When NdLu2Ni9 (space group R-3m) is calculated with r²SCAN, the cell volume V (hexagonal axes, 36 atoms) is 502.6 Å³.